First-principles data

orthorhombic Re₂KCs₃N₆ (Aem2) | DFT (r2SCAN) | optical dielectric constant calculated with r2SCAN 4.24
LiCu5Mg3Zn4Al4Se16 (P1) | DFT (r2SCAN) | optical dielectric constant calculated with r2SCAN 6.26
BaTi4O9 (Pmmn) | DFT (r2SCAN) | optical dielectric constant calculated with r2SCAN 5.21
trigonal HfSe₂ (P3̄m1) | DFT (r2SCAN) | optical dielectric constant calculated with r2SCAN 10.64 [experiment: electronic permittivity 8.05 (in the basal plane, infrared reflectivity)]
monoclinic B₄O₃N₂ (P2₁/m) | DFT (r2SCAN) | optical dielectric constant calculated with r2SCAN 3.12
tetragonal HgSiN₂ (I4̄2d) | DFT (r2SCAN) | optical dielectric constant calculated with r2SCAN 6.82
monoclinic NbBiO₄ (C2/c) | DFT (r2SCAN) | optical dielectric constant calculated with r2SCAN 6.21
triclinic BiAs₂S₄ (P1) | DFT (r2SCAN) | optical dielectric constant calculated with r2SCAN 9.54
monoclinic TlSbO₄ (P2₁/c) | DFT (r2SCAN) | optical dielectric constant calculated with r2SCAN 5.31
tetragonal MgSr₂TeO₆ | DFT (r2SCAN) | optical dielectric constant calculated with r2SCAN 3.46
Ag2Al2SeS3 (C2) | DFT (r2SCAN) | optical dielectric constant calculated with r2SCAN 5.51
tetragonal InCuGeSe₄ (I4̄) | DFT (r2SCAN) | optical dielectric constant calculated with r2SCAN 8.48